Simulation summary

Ba4Cu3O12Te [No. 12] by DFT (r2SCAN) => net magnetic moment per formula unit 0.00 μB
As7Cd4CeLiSr4 [No. 160] by DFT (r2SCAN) => net magnetic moment per formula unit 0.00 μB
CsAuTe [Pnma] by HSEsol => net magnetic moment per formula unit 0.00 μB
N5ORbZr5 [No. 11] by DFT (r2SCAN) => net magnetic moment per formula unit 0.00 μB
Au4CsY [No. 191] by DFT (r2SCAN) => net magnetic moment per formula unit 0.00 μB
CoCu [Pm-3m] by DFT-PBE (remark: another spin order may be lower) => net magnetic moment per formula unit 1.45 μB
α-CrO4Sr2 by r²SCAN+U => net magnetic moment per formula unit 0.00 μB
beta-AuSe by optB86b-vdW => net magnetic moment per formula unit 0.00 μB